1. LiSnAs (space group R-3m): PBEsol unit-cell volume (hexagonal axes, 18 atoms) 391.1 Å³, volume per atom 21.73 Å³
2. 2H-CuAlO2 (space group P63/mmc): WC unit-cell volume 80.11 Å³, number of atoms in the cell 8
3. SbTe4 (space group P4/mcc): LDA unit-cell volume (10 atoms) 308.7 Å³
4. Nb3Co8NiGa4 (space group Pm-3m): PBE unit-cell volume 205.4 Å³, number of atoms in the cell 16
5. NbNi2 (space group Immm): r2SCAN unit-cell volume 77.05 Å³, number of atoms in the cell 6
6. CsPt2Se3 (space group R-3m): PBEsol unit-cell volume (hexagonal axes, Z = 6) 1002 Å³
7. MnIrPt6 (space group I4/mmm): SevenNet-l3i5 (machine-learned potential) unit-cell volume 244.4 Å³, number of atoms in the cell 16
8. K3AuS2 (space group R32): MACE-MPA-0 (machine-learned potential) unit-cell volume (hexagonal axes) 740.9 Å³, number of formula units Z 3
9. GeSSe (space group P3m1): PBE+D3(BJ) unit-cell volume 62.38 Å³, number of atoms in the cell 3
10. V4CrMo4 (space group C2/m): r2SCAN unit-cell volume (Z = 2) 253.5 Å³
11. Ge5Si (space group I-4m2): GFN1-xTB (tight binding) unit-cell volume (12 atoms) 287.2 Å³
12. Rb2PdF3Br (space group Amm2): r2SCAN unit-cell volume (14 atoms) 316.0 Å³
13. Ru4NiPdAl4 (space group Amm2): HSE06 unit-cell volume (Z = 2) 263.2 Å³
14. TlRuCrO6 (space group P312): r2SCAN unit-cell volume (9 atoms) 105.4 Å³
15. Ca2FeCo3Si4 (space group C222): r2SCAN unit-cell volume (Z = 2) 297.6 Å³
16. NaAlSe2 (space group I-42d): LDA unit-cell volume (Z = 4) 395.5 Å³